Simulation summary

compound; space group; theory; lightness (L*); a* coordinate in CIELAB color space; CIELAB b*; C*
Ta4AlC2P; P-6m2, hexagonal; r2SCAN; 74; 1; -1; 2
TiCoAs; Pnma, orthorhombic; r2SCAN; 78; -3; 4; 5
B2 PdZn; Pm-3m; r2SCAN; 77; 7; 4; 8
Ca2RhAu3Ge4; P-4m2, tetragonal; r2SCAN; 76; 7; 9; 12
LaRh2Ga9; P6/mmm, hexagonal; r2SCAN; 84; 0.00; -1; 1
Sc2HfNi4Ge4; Immm, orthorhombic; r2SCAN; 76; -2; 4; 4
Ca2AuGa; Amm2, orthorhombic; r2SCAN; 81; -2; 14; 14
Ca3Ag2InAl6; R-3m; r2SCAN; 82; -2; 0.00; 2
BaPtAl9; P6_3/mmc, hexagonal; r2SCAN; 85; 1; -1; 1
Sr3In8Sn3; Immm, orthorhombic; r2SCAN; 85; -1; -2; 2
CaPd2Ga; P6_3/mmc, hexagonal; r2SCAN; 76; 5; 2; 6
BaCu2In; P63/mmc; r2SCAN; 80; -6; 21; 21
YScRu4; F-43m, cubic; r2SCAN; 90; 0.00; 1; 1
CuSb2; Pnnm, orthorhombic; r2SCAN; 89; 0.00; 2; 2
V5Cr4Ir; P4/mmm, tetragonal; r2SCAN; 80; 0.00; -2; 2
BaAg2Ga5; Immm, orthorhombic; r2SCAN; 86; 0.00; 0.00; 0.00
BaPd4Zn8; I4/mmm, tetragonal; r2SCAN; 85; -3; 13; 13
CaPt4Sn2; P4_2/mnm, tetragonal; r2SCAN; 79; 1; 4; 4
ZnIn6Ga; Amm2; r2SCAN; 96; 0.00; 0.00; 0.00
Mg3CuAu2; Cmmm; r2SCAN; 94; -1; 1; 1
AuRhSnS3; Cmcm; r2SCAN; 70; 2; 3; 4
ScPdGa4; Cmcm, orthorhombic; r2SCAN; 84; -1; 1; 1
Zr2Ni9Ge; P4/mmm, tetragonal; r2SCAN; 82; 4; 3; 6
Ni5Cu5Zn2; C2/m, monoclinic; r2SCAN; 81; 2; 2; 3
Ti2Ga3Al4; C2/m, monoclinic; r2SCAN; 81; 1; 2; 2
CrTiN; P4/nmm, tetragonal; r2SCAN; 77; 1; -1; 2
La3PdPt2Pb3; P-62m, hexagonal; r2SCAN; 77; 2; 6; 7
BaCu2Sb2; I4/mmm, tetragonal; r2SCAN; 76; -1; 7; 7
ordered Zr2In0.5Al0.5; C2/m, monoclinic; r2SCAN; 77; 2; -2; 3
Hf2CuGe2; C2/m, monoclinic; r2SCAN; 75; -1; 2; 2
Ca2LaCu6; P6/mmm, hexagonal; r2SCAN; 80; 7; 7; 10
Mg8Zn2In; Immm, orthorhombic; r2SCAN; 92; 0.00; -1; 1